cubic gallium nitride | PET-MAD-S 1.6 (machine-learned potential) | volume of the unit cell 90.97 Å³ | number of atoms in the cell 8 | volume per atom 11.37 Å³
BaPbZr2O6 (R3, rhombohedral) | DFT-HSE06 | unit cell volume (hexagonal axes, 30 atoms) 440.1 Å³